DFT results

CuAu-type NaBi was studied in AM05, where its cell volume (2 atoms) equals 56.92 Å³. Within DFT-r2SCAN, Ag₃NbS₄ (I-42m, No. 121) is found to have a unit cell volume (16 atoms) of 375.7 Å³ and a volume per atom of 23.48 Å³.